First-principles data

[PET-OMAD-S (machine-learned potential)] Ag7Al [I4/mmm]: lowest optical phonon frequency at Γ (imaginary shown as negative) = 79.46 cm^-1
[HSE06] La2FeCoO6 [R-3]: lowest optical phonon frequency at Γ (imaginary shown as negative) = 45.26 cm^-1
[r2SCAN] ordered In0.4Sc0.6N [#160], constrained to the Ga2Sc3N5 lattice: lowest optical phonon frequency at Γ (imaginary shown as negative) = 41.37 cm^-1, direction-averaged optical dielectric constant = 6.149, isotropically averaged refractive index n(λ → ∞) = 2.480, birefringence (ne − no) = 0.041
[GFN1-xTB (tight binding)] ordered Ga0.25Al0.75P0.75Sb0.25 [#160]: lowest optical phonon frequency at Γ (imaginary shown as negative) = 70.20 cm^-1
[PET-OMat-S (machine-learned potential)] NaAg2TlCl6 [#146]: lowest optical phonon frequency at Γ (imaginary shown as negative) = 26.53 cm^-1
[AM05] GeBiO2I [#107]: lowest optical phonon frequency at Γ (imaginary shown as negative) = -108.6 cm^-1
[r2SCAN] Rb3SbTe3 [R3m]: lowest optical phonon frequency at Γ (imaginary shown as negative) = 38.23 cm^-1
[HSE12s] Sr3PdAs4 [#71]: lowest optical phonon frequency at Γ (imaginary shown as negative) = 45.55 cm^-1
[PET-MAD-S 1.6 (machine-learned potential)] SrTiH4 [R-3m], at 2 GPa: lowest optical phonon frequency at Γ (imaginary shown as negative) = 147.7 cm^-1
[SevenNet-l3i5 (machine-learned potential)] LaBrClI [#6]: lowest optical phonon frequency at Γ (imaginary shown as negative) = 49.75 cm^-1
[PET-MAD-S 1.6+D3(BJ) (machine-learned potential)] ordered Mg0.25Hg0.25Zn0.5S [#160], +2.4% (0001) biaxial strain: lowest optical phonon frequency at Γ (imaginary shown as negative) = 28.70 cm^-1
[PBEsol] ordered In0.25Ga0.5Al0.25Sb [#38], -1% (100) biaxial strain: lowest optical phonon frequency at Γ (imaginary shown as negative) = 30.12 cm^-1
[PBEsol] Al2PAs [Pmn21], +2.4% uniaxial strain along [010], other dimensions held: lowest optical phonon frequency at Γ (imaginary shown as negative) = 64.02 cm^-1, direction-averaged optical dielectric constant = 9.074, isotropically averaged refractive index n(λ → ∞) = 3.012
[CHGNet 0.3.0 (machine-learned potential)] Ba6InGaO10 [I-42m], -1.5% biaxial strain in the (001) plane: lowest optical phonon frequency at Γ (imaginary shown as negative) = -40.78 cm^-1
[SevenNet-l3i5 (machine-learned potential)] Ru7Ni3 [#12]: lowest optical phonon frequency at Γ (imaginary shown as negative) = 63.12 cm^-1
[PBEsol] La4Pd3O8 [#139]: lowest optical phonon frequency at Γ (imaginary shown as negative) = 21.73 cm^-1